Task: estimate the r2SCAN + SOC result for YNbN2 (P6_3/mmc, #194) (remark: The undoped crystal's own electrons and holes change the coefficient by 10 μV/K or more up to 10¹⁸ per cm³ at 300 K, up to 10¹⁹ at 600 K and up to 10²⁰ at 900 K, and the second set's often at heavier doping and lower temperature too. Those values hang on the gap, and on giving electrons and holes the same relaxation time. r2SCAN usually makes a gap too narrow. HSE06 gives these bands a gap of 0.35 eV).
Answer: intrinsic thermopower at 300 K 62 uV/K and intrinsic thermopower at 600 K 21 uV/K

Task: estimate the r2SCAN + SOC result for Cu2SiS3 (Cmc2_1, #36).
Answer: undoped a-axis Seebeck coefficient at 900 K -106 uV/K, intrinsic Seebeck coefficient along the b axis at 900 K -132 uV/K and thermoelectric power of the undoped crystal parallel to the c axis at 900 K -397 uV/K

Task: estimate the HSE06 + SOC result for Ag2ZnSnTe3S (Cm, #8).
Answer: thermopower S (undoped, best-conducting direction, 300 K) -67 uV/K, thermopower S (undoped, best-conducting direction, 600 K) -3 uV/K, thermopower S (undoped, best-conducting direction, 900 K) 44 uV/K, S (undoped, second-best conducting axis, 300 K) -665 uV/K, S (undoped, second-best conducting axis, 600 K) -418 uV/K and S (undoped, second-best conducting axis, 900 K) -344 uV/K

Q: What does r2SCAN + SOC give for In3AsP2 (Cc, #9) (remark: The undoped crystal's own electrons and holes change the coefficient by 10 μV/K or more up to 10¹⁸ per cm³ at 900 K, and the second set's often at heavier doping and lower temperature too. Those values hang on the gap, and on giving electrons and holes the same relaxation time. r2SCAN usually makes a gap too narrow. HSE06 gives these bands a gap of 1.02 eV)?
A: The thermopower S (undoped, best-conducting direction, 600 K) is -434 uV/K, the thermopower S (undoped, best-conducting direction, 900 K) is -269 uV/K, the S (undoped, second-best conducting axis, 600 K) is -449 uV/K, the S (undoped, second-best conducting axis, 900 K) is -278 uV/K, the thermopower S at 600 K (undoped, direction of third-highest electrical conductivity) is -455 uV/K and the thermopower S at 900 K (undoped, direction of third-highest electrical conductivity) is -283 uV/K.

Q: What does HSE06 + SOC give for cubic perovskite CsYbF3 (Pm-3m, #221)?
A: The intrinsic thermopower at 900 K is -595 uV/K.

Task: estimate the HSE06 + SOC result for AgIn3Se5 (P1, #1).
Answer: intrinsic thermopower at 900 K -533 uV/K

Q: What does r2SCAN + SOC give for BaSe2S (P-42_1m, #113) (remark: The undoped crystal's own electrons and holes change the coefficient by 10 μV/K or more up to 10¹⁸ per cm³ at 900 K, and the second set's often at heavier doping and lower temperature too. Those values hang on the gap, and on giving electrons and holes the same relaxation time. r2SCAN usually makes a gap too narrow. HSE06 gives these bands a gap of 1.86 eV)?
A: The undoped a-axis Seebeck coefficient at 600 K is -654 uV/K, the undoped a-axis Seebeck coefficient at 900 K is -373 uV/K, the thermoelectric power of the undoped crystal parallel to the c axis at 600 K is -627 uV/K and the thermoelectric power of the undoped crystal parallel to the c axis at 900 K is -520 uV/K.

Q: What does r2SCAN + SOC give for Ag2CdSnS4 (Pc, #7) (remark: The undoped crystal's own electrons and holes change the coefficient by 10 μV/K or more up to 10¹⁸ per cm³ at 900 K, and the second set's often at heavier doping and lower temperature too. Those values hang on the gap, and on giving electrons and holes the same relaxation time. r2SCAN usually makes a gap too narrow. HSE06 gives these bands a gap of 1.59 eV)?
A: The thermopower S (undoped, best-conducting direction, 600 K) is -631 uV/K, the thermopower S (undoped, best-conducting direction, 900 K) is -415 uV/K, the S (undoped, second-best conducting axis, 600 K) is -613 uV/K, the S (undoped, second-best conducting axis, 900 K) is -423 uV/K, the thermopower S at 600 K (undoped, direction of third-highest electrical conductivity) is -638 uV/K and the thermopower S at 900 K (undoped, direction of third-highest electrical conductivity) is -432 uV/K.

Q: What does r2SCAN + SOC give for HfTi2Pd4Sb4 (I-42m, #121) (remark: The undoped crystal's own electrons and holes change the coefficient by 10 μV/K or more up to 10¹⁸ per cm³ at 600 K and up to 10¹⁹ at 900 K, and the second set's often at heavier doping and lower temperature too. Those values hang on the gap, and on giving electrons and holes the same relaxation time)?
A: The undoped a-axis Seebeck coefficient at 600 K is 258 uV/K, the undoped a-axis Seebeck coefficient at 900 K is 152 uV/K, the thermoelectric power of the undoped crystal parallel to the c axis at 600 K is -116 uV/K and the thermoelectric power of the undoped crystal parallel to the c axis at 900 K is -55 uV/K.

Q: What does r2SCAN + SOC give for CrB-type SrGe (Cmcm) (remark: The undoped crystal's own electrons and holes change the coefficient by 10 μV/K or more up to 10²¹ per cm³ at 300 K, up to 10²¹ at 600 K and up to 10²¹ at 900 K, and the second set's often at heavier doping and lower temperature too. Those values, of which some even have their sign reversed, hang on the overlap, and on giving electrons and holes the same relaxation time. r2SCAN can close a real gap)?
A: The intrinsic thermopower at 300 K is -3 uV/K, the intrinsic thermopower at 600 K is -8 uV/K and the intrinsic thermopower at 900 K is -16 uV/K.

Task: estimate the r2SCAN + SOC result for Ca2RhTaO6 (P2_1/c, #14) (remark: The undoped crystal's own electrons and holes change the coefficient by 10 μV/K or more up to 10¹⁸ per cm³ at 900 K, and the second set's often at heavier doping and lower temperature too. Those values hang on the gap, and on giving electrons and holes the same relaxation time. r2SCAN usually makes a gap too narrow. HSE06 gives these bands a gap of 2.93 eV; The holes are so heavy that they may hop rather than move in bands, which the calculation assumes).
Answer: intrinsic thermopower at 900 K -796 uV/K

Q: What does HSE06 + SOC give for Ti3GaC2 (P6_3/mmc, #194)?
A: The intrinsic thermopower at 300 K is 8 uV/K, the intrinsic thermopower at 600 K is 15 uV/K and the intrinsic thermopower at 900 K is 19 uV/K.

Task: estimate the r2SCAN + SOC result for AgHg2InS4 (I-42m, #121) (remark: The undoped crystal's own electrons and holes change the coefficient by 10 μV/K or more up to 10¹⁹ per cm³ at 600 K and up to 10²⁰ at 900 K, and the second set's often at heavier doping and lower temperature too. Those values, of which some even have their sign reversed, hang on the gap, and on giving electrons and holes the same relaxation time. r2SCAN usually makes a gap too narrow. HSE06 gives these bands a gap of 0.90 eV).
Answer: undoped a-axis Seebeck coefficient at 300 K -352 uV/K, undoped a-axis Seebeck coefficient at 600 K -173 uV/K, undoped a-axis Seebeck coefficient at 900 K -122 uV/K, thermoelectric power of the undoped crystal parallel to the c axis at 300 K -315 uV/K, thermoelectric power of the undoped crystal parallel to the c axis at 600 K -168 uV/K and thermoelectric power of the undoped crystal parallel to the c axis at 900 K -118 uV/K

Task: estimate the HSE06 + SOC result for NbO2I (Pnma, #62).
Answer: intrinsic Seebeck coefficient along the b axis at 900 K -465 uV/K

Q: What does r2SCAN + SOC give for Ta4Co5As5 (I-4, #82) (remark: The undoped crystal's own electrons and holes change the coefficient by 10 μV/K or more up to 10¹⁹ per cm³ at 900 K, and the second set's often at heavier doping and lower temperature too. Those values, of which some even have their sign reversed, hang on the gap, and on giving electrons and holes the same relaxation time. r2SCAN usually makes a gap too narrow. HSE06 gives these bands a gap of 1.81 eV; The holes are so heavy that they may hop rather than move in bands, which the calculation assumes)?
A: The intrinsic thermopower at 900 K is -662 uV/K.

Q: What does HSE06 + SOC give for ordered Ga0.5Al0.5Sb (P-4m2, #115)?
A: The intrinsic thermopower at 600 K is -310 uV/K and the intrinsic thermopower at 900 K is -216 uV/K.

Task: estimate the HSE06 + SOC result for BaMoON2 (C222_1, #20).
Answer: intrinsic thermopower at 900 K -619 uV/K

Q: What does r2SCAN + SOC give for SrSnSeS (Pmm2, #25) (remark: The undoped crystal's own electrons and holes change the coefficient by 10 μV/K or more up to 10¹⁸ per cm³ at 600 K and up to 10¹⁹ at 900 K, and the second set's often at heavier doping and lower temperature too. Those values hang on the gap, and on giving electrons and holes the same relaxation time. r2SCAN usually makes a gap too narrow. HSE06 gives these bands a gap of 0.47 eV)?
A: The intrinsic thermopower at 300 K is 133 uV/K, the intrinsic thermopower at 600 K is 100 uV/K and the intrinsic thermopower at 900 K is 87 uV/K.

Q: What does r2SCAN + SOC give for OsSbTe (P2_1/c, #14) (remark: The undoped crystal's own electrons and holes change the coefficient by 10 μV/K or more up to 10¹⁹ per cm³ at 900 K, and the second set's often at heavier doping and lower temperature too. Those values hang on the gap, and on giving electrons and holes the same relaxation time. r2SCAN usually makes a gap too narrow. HSE06 gives these bands a gap of 1.34 eV)?
A: The intrinsic thermopower at 600 K is 67 uV/K and the intrinsic thermopower at 900 K is 48 uV/K.

Q: What does HSE06 + SOC give for LiSbS2 (C2/c)?
A: The thermopower S (undoped, best-conducting direction, 600 K) is -100 uV/K, the thermopower S (undoped, best-conducting direction, 900 K) is -114 uV/K, the S (undoped, second-best conducting axis, 600 K) is -110 uV/K, the S (undoped, second-best conducting axis, 900 K) is -142 uV/K, the thermopower S at 600 K (undoped, direction of third-highest electrical conductivity) is 695 uV/K and the thermopower S at 900 K (undoped, direction of third-highest electrical conductivity) is 497 uV/K.

Q: What does r2SCAN + SOC give for CoIn3 (P42/mnm) (remark: The undoped crystal's own electrons and holes change the coefficient by 10 μV/K or more up to 10²¹ per cm³ at 300 K, up to 10²¹ at 600 K and up to 10²¹ at 900 K, and the second set's often at heavier doping and lower temperature too. Those values, of which some even have their sign reversed, hang on the overlap, and on giving electrons and holes the same relaxation time)?
A: The undoped a-axis Seebeck coefficient at 300 K is -12 uV/K, the undoped a-axis Seebeck coefficient at 600 K is -29 uV/K, the undoped a-axis Seebeck coefficient at 900 K is -49 uV/K, the thermoelectric power of the undoped crystal parallel to the c axis at 300 K is 5 uV/K, the thermoelectric power of the undoped crystal parallel to the c axis at 600 K is -8 uV/K and the thermoelectric power of the undoped crystal parallel to the c axis at 900 K is -35 uV/K.

Task: estimate the HSE06 + SOC result for AgCdAlTe3 (Cm).
Answer: intrinsic thermopower at 600 K -519 uV/K and intrinsic thermopower at 900 K -336 uV/K

Q: What does r2SCAN + SOC give for RuBr3 (ruthenium tribromide) (Pmmn, #59) (remark: The undoped crystal's own electrons and holes change the coefficient by 10 μV/K or more up to 10²⁰ per cm³ at 300 K, up to 10²¹ at 600 K and up to 10²¹ at 900 K, and the second set's often at heavier doping and lower temperature too. Those values, of which some even have their sign reversed, hang on the gap, and on giving electrons and holes the same relaxation time. r2SCAN usually makes a gap too narrow. HSE06 gives these bands a gap of 1.11 eV; The holes are so heavy that they may hop rather than move in bands, which the calculation assumes)?
A: The undoped a-axis Seebeck coefficient at 300 K is -271 uV/K, the undoped a-axis Seebeck coefficient at 600 K is -170 uV/K and the undoped a-axis Seebeck coefficient at 900 K is -139 uV/K.

Q: What does r2SCAN + SOC give for TiGeTe4 (Cmc2_1, #36) (remark: The undoped crystal's own electrons and holes change the coefficient by 10 μV/K or more up to 10¹⁸ per cm³ at 300 K, up to 10¹⁹ at 600 K and up to 10²⁰ at 900 K, and the second set's often at heavier doping and lower temperature too. Those values hang on the gap, and on giving electrons and holes the same relaxation time. r2SCAN usually makes a gap too narrow)?
A: The undoped a-axis Seebeck coefficient at 300 K is -109 uV/K, the undoped a-axis Seebeck coefficient at 600 K is -29 uV/K, the undoped a-axis Seebeck coefficient at 900 K is 45 uV/K, the intrinsic Seebeck coefficient along the b axis at 300 K is -106 uV/K, the intrinsic Seebeck coefficient along the b axis at 600 K is -24 uV/K and the intrinsic Seebeck coefficient along the b axis at 900 K is 11 uV/K.

Q: What does HSE06 + SOC give for SrYAgTe2S (Cmcm, #63)?
A: The intrinsic thermopower at 900 K is -12 uV/K.

Q: What does HSE06 give for ordered Sb2Se0.75S2.25 (P-1, #2)?
A: The intrinsic thermopower at 900 K is -649 uV/K.

Task: estimate the r2SCAN + SOC result for AlAsS3 (C2/m, #12) (remark: The undoped crystal's own electrons and holes change the coefficient by 10 μV/K or more up to 10¹⁸ per cm³ at 900 K, and the second set's often at heavier doping and lower temperature too. Those values hang on the gap, and on giving electrons and holes the same relaxation time. r2SCAN usually makes a gap too narrow. HSE06 gives these bands a gap of 1.98 eV).
Answer: thermopower S (undoped, best-conducting direction, 900 K) -584 uV/K, S (undoped, second-best conducting axis, 900 K) 246 uV/K and thermopower S at 900 K (undoped, direction of third-highest electrical conductivity) -93 uV/K

Task: estimate the r2SCAN + SOC result for hexagonal molybdenum(IV) telluride (remark: The undoped crystal's own electrons and holes change the coefficient by 10 μV/K or more up to 10¹⁹ per cm³ at 900 K, and the second set's often at heavier doping and lower temperature too. Those values, of which some even have their sign reversed, hang on the gap, and on giving electrons and holes the same relaxation time. r2SCAN usually makes a gap too narrow. HSE06 gives these bands a gap of 1.15 eV).
Answer: intrinsic thermopower at 600 K -296 uV/K and intrinsic thermopower at 900 K -190 uV/K

Q: What does r2SCAN + SOC give for anosovite-type tritantalum pentanitride?
A: The intrinsic thermopower at 900 K is -172 uV/K.

Task: estimate the r2SCAN + SOC result for Sb2Te2Se (R3m, #160) (remark: The undoped crystal's own electrons and holes change the coefficient by 10 μV/K or more up to 10¹⁸ per cm³ at 300 K, up to 10¹⁹ at 600 K and up to 10²⁰ at 900 K, and the second set's often at heavier doping and lower temperature too. Those values hang on the gap, and on giving electrons and holes the same relaxation time. r2SCAN usually makes a gap too narrow. HSE06 gives these bands a gap of 0.28 eV).
Answer: intrinsic thermopower at 900 K 10 uV/K

Q: What does r2SCAN + SOC give for Ba2BiAlO6 (Fm-3m, #225) (remark: The undoped crystal's own electrons and holes change the coefficient by 10 μV/K or more up to 10¹⁸ per cm³ at 300 K, up to 10²⁰ at 600 K and up to 10²⁰ at 900 K, and the second set's often at heavier doping and lower temperature too. Those values, of which some even have their sign reversed, hang on the gap, and on giving electrons and holes the same relaxation time. r2SCAN usually makes a gap too narrow. HSE06 gives these bands a gap of 1.24 eV)?
A: The intrinsic thermopower at 300 K is -373 uV/K, the intrinsic thermopower at 600 K is -174 uV/K and the intrinsic thermopower at 900 K is -124 uV/K.

Task: estimate the r2SCAN + SOC result for chalcopyrite CdSnAs2 (I-42d) (remark: The undoped crystal's own electrons and holes change the coefficient by 10 μV/K or more up to 10¹⁹ per cm³ at 300 K, up to 10¹⁹ at 600 K and up to 10²⁰ at 900 K, and the second set's often at heavier doping and lower temperature too. Those values, of which some even have their sign reversed, hang on the gap, and on giving electrons and holes the same relaxation time. r2SCAN usually makes a gap too narrow. HSE06 gives these bands a gap of 0.25 eV).
Answer: undoped a-axis Seebeck coefficient at 300 K -73 uV/K, undoped a-axis Seebeck coefficient at 600 K -65 uV/K, undoped a-axis Seebeck coefficient at 900 K -55 uV/K, thermoelectric power of the undoped crystal parallel to the c axis at 300 K -81 uV/K, thermoelectric power of the undoped crystal parallel to the c axis at 600 K -63 uV/K and thermoelectric power of the undoped crystal parallel to the c axis at 900 K -53 uV/K